Q: What does r2SCAN meta-GGA give for BaCu₂GaSn [P4/nmm, #129]?
A: The width of hyperbolic range is 0.00 eV and the mean interband ε2 from 800 to 2500 nm is 37.